DFT results

Task: estimate the HSE06 result for Pt at an interstitial site in a-HfSiO4 (remark: this method failed its lab check; a learned potential made the glass).
Answer: standard deviation over sites of the +3/+2 transition level above the valence band edge 0.32 eV, standard deviation over sites of the +2/+1 transition level above the valence band edge 0.60 eV, standard deviation over sites of the +1/0 transition level above the valence band edge 0.29 eV, standard deviation over sites of the 0/-1 transition level above the valence band edge 0.40 eV and standard deviation over sites of the +2/0 transition level above the valence band edge 0.22 eV

Q: What does HSE06 give for a Ti substitutional on Ge in a-GeO2 (remark: this method failed its lab check; a learned potential made the glass; often metastable)?
A: The standard deviation over sites of the 0/-1 transition level above the valence band edge is 0.28 eV and the standard deviation over sites of the 0/-2 transition level above the valence band edge is 0.72 eV.

Q: What does HSE06 give for Zr on Ta's site in amorphous Ta2O5 (remark: this method failed its lab check; a learned potential made the glass; the carrier often lies away from the defect)?
A: The standard deviation over sites of the -1/-2 transition level above the valence band edge is 0.13 eV.

Task: estimate the HSE06 result for Cu at an interstitial site in a-Si4N2O5 (remark: this method failed its lab check in oxides; a learned potential made the glass; HSE06 spreads holes too much in silica).
Answer: standard deviation over sites of the +1/0 transition level above the valence band edge 0.52 eV, standard deviation over sites of the 0/-1 transition level above the valence band edge 0.92 eV and standard deviation over sites of the +1/-1 transition level above the valence band edge 0.59 eV

Q: What does HSE06 give for a Pb substitutional on Ti in a-TiO2 (remark: this method failed its lab check; a learned potential made the glass)?
A: The standard deviation over sites of the +1/0 transition level above the valence band edge is 0.31 eV, the standard deviation over sites of the 0/-1 transition level above the valence band edge is 0.20 eV, the standard deviation over sites of the -1/-2 transition level above the valence band edge is 0.34 eV and the standard deviation over sites of the 0/-2 transition level above the valence band edge is 0.14 eV.

Task: estimate the HSE06 result for Sc on Hf's site in amorphous HfO2 (remark: this method failed its lab check; a learned potential made the glass).
Answer: standard deviation over sites of the 0/-1 transition level above the valence band edge 0.20 eV

Task: estimate the HSE06 result for a P substitutional on O in a-LaAlO3 (remark: this method failed its lab check; a learned potential made the glass).
Answer: standard deviation over sites of the +1/0 transition level above the valence band edge 0.36 eV, standard deviation over sites of the 0/-1 transition level above the valence band edge 0.21 eV and standard deviation over sites of the +1/-1 transition level above the valence band edge 0.22 eV

Task: estimate the HSE06 result for an Os substitutional on In in a-InGaZnO4 (remark: this method failed its lab check; a learned potential made the glass).
Answer: standard deviation over sites of the +3/+2 transition level above the valence band edge 0.38 eV and standard deviation over sites of the +2/+1 transition level above the valence band edge 0.34 eV

Task: estimate the HSE06 result for Yb on Y's site in amorphous Y2O3 (remark: this method failed its lab check; a learned potential made the glass).
Answer: standard deviation over sites of the 0/-1 transition level above the valence band edge 0.18 eV

Task: estimate the HSE06 result for an O-site vacancy in a-ZrSiO4 (remark: this method failed its lab check; a learned potential made the glass; the carrier often lies away from the defect).
Answer: standard deviation over sites of the 0/-2 transition level above the valence band edge 0.24 eV

Q: What does HSE06 give for Se on N's site in amorphous Si2N2O (remark: this method failed its lab check in oxides; a learned potential made the glass; often metastable; the carrier often lies away from the defect)?
A: The standard deviation over sites of the +2/+1 transition level above the valence band edge is 0.63 eV.

Task: estimate the HSE06 result for a Ge substitutional on Sn in a-SnO2 (remark: this method failed its lab check; a learned potential made the glass; only 2 of 6 sites gave a value).
Answer: standard deviation over sites of the 0/-2 transition level above the valence band edge 0.13 eV

Task: estimate the HSE06 result for Cr on Si's site in amorphous Si3N4 (remark: this method failed its lab check in oxides; a learned potential made the glass).
Answer: standard deviation over sites of the 0/-1 transition level above the valence band edge 0.54 eV and standard deviation over sites of the -1/-2 transition level above the valence band edge 0.22 eV

Q: What does HSE06 give for a Bi substitutional on Al in a-Al2O3 (remark: this method failed its lab check; a learned potential made the glass)?
A: The standard deviation over sites of the +1/0 transition level above the valence band edge is 0.60 eV and the standard deviation over sites of the 0/-1 transition level above the valence band edge is 0.43 eV.

Task: estimate the HSE06 result for a Pb substitutional on Hf in a-La2Hf2O7 (remark: this method failed its lab check; a learned potential made the glass; the carrier often lies away from the defect).
Answer: standard deviation over sites of the +1/0 transition level above the valence band edge 0.23 eV

Task: estimate the HSE06 result for Y on Al's site in amorphous Al2SiO5 (remark: this method failed its lab check; a learned potential made the glass; HSE06 spreads holes too much in silica).
Answer: standard deviation over sites of the +1/0 transition level above the valence band edge 0.33 eV